At the a fit to the RPA's screening (on r2SCAN's bands) level, SrAs (P6̄2m) shows an inverse range of the screening of 1.17 Å⁻¹.